According to r2SCAN with the gap of HSE06, with independent particles, ordered In0.8Ga0.2N in Cmc21 has a film's extinction coefficient k at 193 nm of 1.24 and a film's refractive index n at 193 nm of 2.25.

At the r2SCAN with the gap of HSE06, with independent particles level, orthorhombic DyAlO3 shows a film's extinction coefficient k at 193 nm of 0.00 and a film's refractive index n at 193 nm of 2.20.

According to r2SCAN with the gap of HSE06, with independent particles, Sr3Ga4O9 (strontium gallium oxide) in Cmm2 has a film's extinction coefficient k at 193 nm of 0.29 and a film's refractive index n at 193 nm of 2.04.